First-principles data

Q: What does DFT-HSE06 give for the Mg-N pair (Mg(Zn)–N(O)) in ZnO (remark: the host may rearrange around Mg_Zn–N_O(+3))?
A: The net spin moment at charge +3 is 2 Bohr magnetons.